Computed values

r2SCAN meta-GGA predicts that rhombohedral FeCo6 (R-3, no. 148) has a density of 8.88 g/cm3, a signed distance to the hull of all other phases (positive above) of 63 meV/atom, a crystal binding energy relative to isolated atoms of 4.72 eV/atom and a density of states at the Fermi level of 0.73 per eV per atom.